{"formula": "PbV₂O₆", "sg": "P3̄", "xc": "DFT-r2SCAN", "volumetric mass density [g/cm³]": 5.81, "cohesive energy per atom [eV atom⁻¹]": 5.54, "experiment": "PbV2O6 (Pnma): density = 5.88 g/cm³"}
{"formula": "Pd₂Cu₅Sn", "sg": "P4/mmm", "xc": "DFT-r2SCAN", "volumetric mass density [g/cm³]": 9.94, "ΔE vs. competing phases [meV atom⁻¹]": 93, "cohesive energy per atom [eV atom⁻¹]": 3.97, "total density of states (TDOS) at E_F [per eV per atom]": 0.35}